According to r2SCAN+rVV10, trigonal CdSbAs (P3m1) has a ρ of 7.01 g/cc, an E_hull (compound itself excluded from the hull) of 146 meV per atom, an energy of cohesion of 2.35 eV atom⁻¹ and a density of states at the Fermi energy of 0.36 per eV per atom.

According to rev-vdW-DF2, Bi2SbTe3 (P-3m1) has a ρ of 7.48 g/cc, an E_hull (compound itself excluded from the hull) of 4 meV per atom and a density of states at the Fermi energy of 0.02 per eV per atom.